Calculated properties

[r2SCAN] Gd3ReO7 (space group #63) (remark: the magnetic order is undecided): magnetic moment = 0.00 μB/atom
[r²SCAN+U] K2NpCl6 (space group C2/m): magnetic moment = 0.33 μB/atom
[r2SCAN] ZrTi15O32 (space group #119): magnetic moment = 0.00 μB/atom
[HSE06] LiLu2O2(BO3) (space group #55): magnetic moment = 0.00 μB/atom
[r2SCAN] LaIn5 (space group #71): magnetic moment = 0.00 μB/atom
[r2SCAN] La2Zn3Ge (space group #69): magnetic moment = 0.14 μB/atom
[r2SCAN] Sr2CuPtO6 (space group #14): magnetic moment = 0.30 μB/atom
[r2SCAN] CrRu3Si4 (space group #146): magnetic moment = 0.25 μB/atom
[PBEsol] Fe3Pt2Ni5 (space group #156): magnetic moment = 1.17 μB/atom
[r2SCAN] PdAu19Tl9PbSb4P16 (space group #6): magnetic moment = 0.00 μB/atom
[r2SCAN] VSeBr (space group I-4m2) (remark: the magnetic order is undecided): magnetic moment = 0.00 μB/atom
[LDA] Mn2C (space group I4/mcm): magnetic moment = 0.00 μB/atom
[r2SCAN] MnIr3Al2 (space group P4/mmm): magnetic moment = 0.00 μB/atom
[r2SCAN] KTcF6 (space group #225): magnetic moment = 0.25 μB/atom
[PBEsol] MnFe7 (space group Im-3m): magnetic moment = 1.96 μB/atom
[HSE06] Zn4TeSe3 (space group #121): magnetic moment = 0.00 μB/atom
[r²SCAN+U] Ni3O4 (space group #65): magnetic moment = 0.00 μB/atom
[r2SCAN] RbLiBaCaH6 (space group #216): magnetic moment = 0.00 μB/atom
[r2SCAN] GdP7 (space group #14): magnetic moment = 0.00 μB/atom
[LDA] hcp Co (space group P63/mmc), +3% shear strain between [1-100] and [0001]: magnetic moment = 1.61 μB/atom [expt.: unstrained Co (hexagonal, P63/mmc): saturation moment per atom 1.71 μB (low temperature)]
[r²SCAN+rVV10] Ba11Bi10 (space group #71): magnetic moment = 0.00 μB/atom
[optB88-vdW] La2Co2NiPtAs4 (space group #21): magnetic moment = 0.21 μB/atom
[r²SCAN+U] InTiIrO5 (space group #62): magnetic moment = 0.00 μB/atom
[r²SCANh] BaCd(O2)2 (space group #88): magnetic moment = 0.00 μB/atom